Computed values

tetragonal Ti2HfVGe2 [No. 115] was studied in GGA-PBEsol, where its conventional cell volume equals 97.25 Å³, its number of formula units Z equals 1 and its volume per atom equals 16.21 Å³.